PET-MAD-S 1.6+D3(BJ) (machine-learned potential) predicts that Ag2CdGeSe2S2 (C2) has a B_0 of 52 GPa.

DFT-r2SCAN gives the (001) surface of YReN3 (Pnma) a WF of 3.85 eV.

r2SCAN+U gives CaFe(SO4)2 (C2/m) a Weiss temperature of -7.4 K.

r2SCAN+rVV10 predicts that the rubidium silver iodide Rb2AgI3 (Pnma) has a mean Bader atomic volume of rubidium of 29.2 Å3, a mean Bader atomic volume of silver of 25.0 Å3 and a mean Bader atomic volume of iodine of 52.3 Å3.

DFT-r2SCAN gives InAsO4 (I4_1/amd) (at a temperature of 600 K) a frequency below which phonons contribute 50% of κ_L of 79 cm⁻¹ and a frequency below which phonons contribute 90% of κ_L of 231 cm⁻¹.

HSE12s gives the strontium tin niobium oxide SrSnNb2O8 (C2/m) a min. optical phonon freq. at Γ (imag. as negative) of 78.38 cm⁻¹.

r2SCAN+U predicts that BaCu(CO3)2 (P-1) has a Néel temperature of 3.8 K, a magnetic transition temperature from mean-field theory (MFT) of 8.8 K, a Weiss temperature of -6.9 K, a magnon bandwidth of 5.1 meV, a fastest spin-wave speed of 2.9 km s⁻¹ and a minimum spin-wave velocity of 0.54 km s⁻¹.

DFT-r2SCAN predicts that intermetallic SrLa2Pd (Cmcm) has a Sr atomic magnetic moment μ(Sr) of 0.06 μB and a La atomic magnetic moment μ(La) of 0.10 μB.

B3LYP gives ZrSi2C3 (Imm2) (-3.6% biaxial strain parallel to (100)) (remark: doubtful) a calculated VBM–CBM gap of 1.43 eV.

DFT-r2SCAN gives intermetallic Pd4AgAu3 (P2/m) an average QTAIM charge of Pd of 0.01 e, an average QTAIM charge of Ag of 0.23 e and an average QTAIM charge of Au of -0.09 e.

r2SCAN+U gives the gadolinium molybdenum oxide Gd3MoO7 (P2_12_12_1) (at a temperature of 300 K) a κ_lat of 1.7 W/mK, a κ_L (isotopically pure) of 1.7 W/mK, a lattice thermal conductivity κ_L for 100 nm grains of 1.4 W/mK, a thermal diffusivity due to phonons of 0.70 mm²/s, a volumetric heat capacity at constant volume of 2.48 MJ/(m³ K) and a mode-heat-capacity-weighted average anharmonic linewidth as a percentage of frequency of 3.9.

PBEsol+DMFT predicts that ordered Ag2AuTa0.5Nb0.5Se1.5S2.5 (Pm) has a maximum PM-phase persistent d-shell moment of 0.049 μB and a largest instantaneous d-shell magnetic moment of 1.674 μB.